DFT results

D019 Fe3Ga in P63/mmc, +3% biaxial strain in the (0001) plane
functional: PBEsol+DMFT
γel: 104.92 mJ/(mol K²)

V3RuCN in C2, no. 5
functional: PBEsol+DMFT
γel: 7.056 mJ/(mol K²)